Simulation summary

## K2Hg2IrO6 (space group C2/m, #12)
r²SCAN results
electron mass (normal to the ab plane): 7.8 m_e
electron mass (along b): 14 m_e
electron mass (along a): 33 m_e

## LiLuOSe (space group P4/nmm, #129)
r²SCAN results
electron mass (in the ab plane): 0.59 m_e
electron mass (along c): 2.6 m_e

## K2VCl6 (space group Immm, #71)
r2SCAN+U+rVV10 results
electron mass (along a): 1.1 m_e
electron mass (along b): 2.3 m_e
electron mass (along c): 14 m_e

## trigonal Ge4Sb2Te7
r2SCAN+rVV10 results
electron mass (in the ab plane): 0.16 m_e
electron mass (along c): 0.69 m_e

## LiScPu2O8 (space group Cmmm)
r²SCAN results
electron mass (along c): 0.96 m_e

## C4H14Cl2N2O6Zn (space group C2/c, #15)
r2SCAN+rVV10 results
electron mass (along b): 1.5 m_e
electron mass (at 10° from c): 3.8 m_e
electron mass (at 10° from the normal to the bc plane): 16 m_e

## PaSbSe4 (space group C2/m, #12)
r2SCAN+rVV10 results
electron mass (along b): 2.4 m_e
electron mass (along c): 2.4 m_e
electron mass (normal to the bc plane): 48 m_e

## CdBe2Se3 (space group Fdd2, #43)
r²SCAN results
electron mass (along a): 0.21 m_e
electron mass (along b): 0.25 m_e
electron mass (along c): 0.27 m_e

## LuO(NO3) (space group Aem2, #39)
r2SCAN+rVV10 results
electron mass (along b): 2.3 m_e
electron mass (along c): 3.5 m_e
electron mass (along a): 3.7 m_e

## Ca3SiO (space group Pnma, #62)
r²SCAN results
electron mass (along b): 0.15 m_e
electron mass (along a): 0.15 m_e
electron mass (along c): 0.16 m_e

## KIrCl6 (space group C2/c)
r2SCAN+rVV10 results
electron mass (at 20° from c): 8.4 m_e
electron mass (along b): 9.9 m_e
electron mass (at 20° from the normal to the bc plane): 12 m_e

## CaMnSiO4 (space group Cmcm, #63)
r2SCAN+U results
electron mass (along c): 0.43 m_e
electron mass (along b): 0.47 m_e
electron mass (along a): 0.48 m_e